- CsRbSb2Se4 (space group C2): r2SCAN+rVV10 formation energy -0.80 eV per atom
- KHgRhF6 (space group Imma): r2SCAN meta-GGA field gradient Vzz (K) -0.21 ×10²¹ V/m², quadrupole coupling size (K) 0.310 MHz, highest NQR line (K) 0.157 MHz, field gradient Vzz (Rh) 8.21 ×10²¹ V/m², field gradient's asymmetry (Rh) 0.12
- Sr3Pt8Ga (space group R3m): r2SCAN meta-GGA (remark: metallic, and in good metals electrons carry most of the heat) bulk over shear modulus 3.27, longitudinal sound speed 3.53 km/s, transverse sound speed 1.64 km/s, mean sound speed 1.85 km/s, Debye temperature 205 K, minimum lattice thermal conductivity 0.52 W/(m K)
- Sc5InN6 (space group P2/m): optB86b-vdW calculated band gap 0.51 eV
- BaTa3O8 (space group C2/m): DFT (PBEsol) formation energy -2.80 eV per atom
- GeAs2, neutral germanium-on-arsenic antisite defect (site 4 of 4) in a sheet, 48-atom cell: r2SCAN meta-GGA electron affinity 4.82 eV
- ZnGa2S4 (space group P-42m), cobalt on the zinc site, in the growth that favours it most: r2SCAN with HSE06 band edges (remark: further charges may be stable) formation energy with Fermi level at valence band top (charge +2) 0.19 eV, formation energy with Fermi level at valence band top (charge +1) -0.61 eV, formation energy with Fermi level at valence band top (charge 0) -0.01 eV, formation energy with Fermi level at valence band top (charge -1) 2.62 eV, formation energy with Fermi level at valence band top (charge -2) 6.72 eV
- Sm3InS6 (space group Pnnm): r2SCAN meta-GGA elastic constant (C44) 42.5 GPa, elastic constant (C55) 40.6 GPa, elastic constant (C66) 37.5 GPa